HSEsol run on CuPS in Cc, No. 9 finished: net moment = 0.00 μB per atom
DFT (r2SCAN) run on intermetallic SrCa2Cd2 in P4/mbm, No. 127 finished: share of sunlight that a flat surface absorbs = 25 %, plasmonic quality −ε1/ε2 at 633 nm = 1.79, reflectance at 633 nm = 77 %, transmittance of daylight through a film 10 nm thick = 53 %
r2SCAN+rVV10 run on RbCrI3 (rubidium chromium iodide) in P-1, No. 2 finished: largest atomic moment = 3.68 μB, magnetisation = 0.00 T, lead of parallel spins over the best other order = -5.2 meV per magnetic atom
G0W0 with the Bethe-Salpeter equation (from r2SCAN) run on Cs2HgZnF6 in Fm-3m finished: computed optical gap by G0W0 and the Bethe-Salpeter equation = 4.19 eV, energy of the lowest direct exciton by G0W0 and the Bethe-Salpeter equation = 4.19 eV, computed binding energy of the exciton that the optical gap counts = 0.77 eV
an optimally tuned hybrid run on Mg3PN in Imma finished: computed band gap = 2.65 eV
r2SCAN+rVV10 run on intermetallic Ti3Rh in Pm-3n, No. 223 (remark: the magnetic order is undecided) finished: largest atomic moment = 0.36 μB, magnetisation = 0.08 T, size of the spin polarisation at Fermi level = 4 %, lead of parallel spins over the best other order = -2.5 meV per magnetic atom
DFT (r2SCAN) run on Cu3S2 in P-4m2 finished: energy of formation = -0.23 eV per atom
DFT (r2SCAN) run on RbSe (rubidium selenide) in P63/m, No. 176 finished: volume = 38.0 Å³ per atom
DFT-PBEsol run on cristobalite-type boron arsenate, at 2.5 GPa finished: lowest optical phonon at the zone centre (negative if imaginary) = 217.3 cm⁻¹, mean lattice thermal conductivity at 300 K = 36.46 W/(m K), lattice thermal conductivity across the c axis at 300 K = 37.85 W/(m K), lattice thermal conductivity along the c axis at 300 K = 33.70 W/(m K), mean lattice thermal conductivity at 300 K with a single isotope of each element = 36.57 W/(m K)
DFT (LDA) run on B2AsSb in R3m, No. 160, -1.5% uniaxial strain along [0001] finished: volume = 15.2 Å³ per atom
DFT-PBEsol run on intermetallic NaLi2Bi in Fm-3m, No. 225, on the lattice of NaLi2Sb finished: mean distance to the nearest neighbour = 2.933 Å, mean distance from the Bi site to its 8 nearest neighbours = 2.933 Å
DFT (r2SCAN) run on anhydrous cadmium sulfate in I-42m, No. 121 finished: density = 4.85 g/cm³, cohesive energy = 4.08 eV/atom [expt.: CdSO4 (rhombic, Pmn21): density = 4.69 g/cm³]
WC run on NaCl-type lutetium monosulfide, -0.75% biaxial strain in the (001) plane finished: density of states within about 0.2 eV of the Fermi level = 0.389 states/eV per atom, mean Fermi velocity = 9.943 10⁵ m/s, energy relative to the unstrained cell = 2.042 meV/atom, mean in-plane stress, positive in tension = -2.415 GPa
DFT-PBEsol run on A15 Mo3Al, on the lattice of Mo3Si finished: electron-phonon coupling constant λ = 0.265, electrons' mean free path at 300 K = 9.494 nm
r2SCAN+rVV10 run on Li5Al6F4 (lithium aluminum fluoride) in P-3m1, No. 164 finished: density = 2.58 g/cm³, energy above competing phases = 46 meV/atom, cohesive energy = 3.96 eV/atom, states at Fermi level = 0.17 per eV per atom
DFT (r2SCAN) run on HfOsB in P-62m finished: density = 16.07 g/cm³, energy above competing phases = 26 meV/atom, cohesive energy = 7.66 eV/atom, states at Fermi level = 0.22 per eV per atom